Computed values

Q: What does HSE give for Al4TiO8 (space group C2/m)?
A: The formation energy is -3.1 eV per atom.